DFT results

compound	space group	theory	conventional cell volume (12 atoms) [Å³]
AuSbO4	P2_1/c	r2SCAN	138.2